At the PET-OMAD-S (machine-learned potential) level, V4GaC2As (P-6m2) shows a cell volume (8 atoms) of 92.67 Å³ and a volume per atom of 11.58 Å³.

According to r2SCAN meta-GGA, Cu₂Ga₃Mn₃Ni₈ (Pmmm) has a cell volume (16 atoms) of 187.2 Å³.

According to r2SCAN meta-GGA, Ag₂GeSTe₂ (Cmc2₁) has a cell volume (24 atoms) of 669.6 Å³.

According to r2SCAN meta-GGA, O₄SiSn (P2) has a cell volume of 312.1 Å³ and a number of formula units Z of 3.

At the r2SCAN meta-GGA level, CdMgSeTe (I212121) shows a cell volume (16 atoms) of 493.7 Å³.

According to SevenNet-0 (machine-learned potential), Pb₂Se₃Sn₂Te (P4/mmm) has a cell volume of 243.6 Å³, a number of formula units Z of 1 and a volume per atom of 30.45 Å³.

At the r²SCAN+rVV10 level, BaCa2Te3 (P-3m1) shows a cell volume (Z = 1) of 212.7 Å³ and a volume per atom of 35.45 Å³.

According to HSE06 hybrid DFT, MgN₂Zr (R3̄m) has a cell volume (hexagonal axes, 12 atoms) of 136.3 Å³.

According to DFT (PBE), GeNi₂Pd₂Si (P6̄m2) has a cell volume of 80.20 Å³, a number of atoms in the cell of 6 and a volume per atom of 13.37 Å³.

According to r²SCAN+U, Ba₇F₃₂Ni₈Sr (P1) has a cell volume of 693.6 Å³ and a number of formula units Z of 1.

At the r2SCAN meta-GGA level, Li₄O₅Ti₂ (Cmmm) shows a cell volume (Z = 2) of 202.6 Å³.

At the BLYP level, BiFeO₆PbTi (Imm2) shows a cell volume of 298.8 Å³ and a number of atoms in the cell of 20.

At the r2SCAN meta-GGA level, In₄OTe₅ (Cm) shows a cell volume (20 atoms) of 714.3 Å³ and a volume per atom of 35.71 Å³.

At the DFT (PBE) level, TaNb3As2P2 (Cm) shows a cell volume (16 atoms) of 269.7 Å³ and a volume per atom of 16.86 Å³.

At the rigid-ion Morse (force field) level, α-quartz GeO₂ shows a cell volume (9 atoms) of 149.6 Å³ and a volume per atom of 16.62 Å³.

At the DFT (PBEsol) level, Mg₂O₄SnZn (Pmm2) shows a cell volume of 94.58 Å³ and a number of formula units Z of 1.